First-principles data

With HSE12, we obtain for the (11-20) facet of rhombohedral SnLa2MgO6 in No. 148 (11.4 Å film) a surface ionization potential of 7.19 eV.
With r²SCAN+rVV10, we obtain for the (0 2 1) facet of orthorhombic Nb2PS10 in No. 18 (terminated by P over S, S and 8 S, from the bulk band edges) a surface ionization potential of 5.57 eV.
Calculations on the (11-20) facet of trigonal Ca2BaBr6 in No. 162 (7.4 Å film) with HSEsol yield a surface ionization potential of 7.67 eV.
Calculations on a (001) slab of TiCaF6 (about 8 Å thick, with Br for the outermost F) with rev-vdW-DF2 yield an ionization potential of 7.58 eV.
With r²SCAN, we obtain for the (110) surface of NaNb3O8 in Ibam (ending in O over O and 2 O, from the bulk band edges) a surface ionization potential of 8.43 eV.
Calculations on the (10-10) facet of hexagonal AuCaSb in No. 186 (12.1 Å film) with r²SCAN yield a surface ionization potential of 4.08 eV.
Calculations on a 2D form of orthorhombic SnZrSe4 in No. 44 (1 layer) with r²SCAN (remark: doubtful) yield a surface ionization potential of 5.69 eV.
Calculations on the (0 1 0) facet of triclinic Bi2CsBr7 in No. 2 (terminated by Br over Br and Cs, from the bulk band edges) with r²SCAN+rVV10 yield a surface ionization potential of 6.87 eV.
Calculations on the (111) surface of HfOS in P213 (ending in 3 O over Hf, from the bulk band edges) with r²SCAN yield a surface ionization potential of 6.50 eV.
Calculations on the (11-20) facet of hexagonal AlCdGd3S7 in No. 173 (terminated by Gd over GdS3, S, Gd and S, from the bulk band edges) with r²SCAN yield a surface ionization potential of 4.86 eV.
With r²SCAN, we obtain for the (1 0 0) facet of tetragonal AlCu2BSe4 in No. 82 (8.1 Å film) (remark: doubtful: the cells may differ in a second way, such as a distortion that only some of them made, so their differences needn't come from the stated change) a surface ionization potential of 5.61 eV.
With r²SCAN, we obtain for the (001) surface of Ba3Ti2S7 in I4/mmm (ending in S over Ba, from the bulk band edges) a surface ionization potential of 3.97 eV.
Calculations on the (0 1 0) facet of triclinic Mo3FeS4 in No. 2 (terminated by FeS over S, from the bulk band edges) with r²SCAN yield a surface ionization potential of 5.02 eV.
Calculations on the (11-20) facet of rhombohedral CuSbS3 in No. 148 (terminated by S over 2 S and Cu2Sb2, from the bulk band edges) with HSE06 yield a surface ionization potential of 6.44 eV.
Calculations on the (1 0 0) facet of monoclinic MoInO4 in No. 14 (terminated by O over Mo, from the bulk band edges) with HSE06 yield a surface ionization potential of 7.97 eV.
With r²SCAN, we obtain for the (001) surface of CaO2 in Immm (9.1 Å film) a surface ionization potential of 4.12 eV.
With HSE06, we obtain for the (2 0 -1) facet of monoclinic K2Co(HPO3)2·2H2O in No. 12 (terminated by K over O, from the bulk band edges) a surface ionization potential of 4.38 eV.
Calculations on the (0 0 1) facet of orthorhombic WCs2S4 in No. 62 (terminated by Cs over 2 S, from the bulk band edges) with HSE06 yield a surface ionization potential of 5.54 eV.
With HSE06, we obtain for the (110) surface of InAl4Sb5 in Imm2 (ending in half a plane of In over Sb, from the bulk band edges) a surface ionization potential of 4.96 eV.
Calculations on the (311) surface of C in Fd-3m with r²SCAN yield a surface ionization potential of 6.20 eV. As measured, C (diamond, Fd-3m) has a surface ionisation energy of 6.02 eV (single crystal, photoelectric threshold, type IIb, photoemission).
With r²SCAN, we obtain for the (1 1 0) facet of chalcopyrite CdSiP2 a surface ionization potential of 5.73 eV.
With r²SCAN, we obtain for the (0001) facet of trigonal PtMgTeO6 in No. 163 a surface ionization potential of 7.86 eV.
Calculations on the (0 1 1) facet of monoclinic ZrNF in No. 14 (terminated by F over ZrN2, from the bulk band edges) with r²SCAN yield a surface ionization potential of 5.18 eV.
Calculations on the (010) surface of Cd2InSbTe2 in Imm2 with r²SCAN yield a surface ionization potential of 5.10 eV.